When neutral V_Al (site 5 of 6) in aluminum oxide [Pm, no. 6] (30-atom cell, Al-rich) is calculated with GGA-PBEsol, the E_f is 11.63 eV.

We ran r²SCAN on Fe2Rh3Ir3 [Pmmm, no. 47] and found that its d ln μ/d ln V of the magnetic moment μ is 0.68 and its bulk modulus under hydrostatic loading is 274 GPa.

We ran r2SCAN+U on CsNaFe9(PO4)6F2 [P-1, no. 2] and found that its net magnetization is 0.00 μ_B/atom.

We ran r²SCAN on Zn2In3Ga9 [Immm, no. 71] and found that its unscreened free-carrier plasma energy ħω_p is 6.73 eV, its smallest principal value of unscreened ħω_p is 6.22 eV, its lowest plasmon frequency is 12.93 eV, its localized surface plasmon resonance quality factor −ε_1/ε_2 at 633 nm is 1.6, its solar absorptance α_s (opaque) is 14 % and its visible light transmittance of a 10 nm film is 9 %.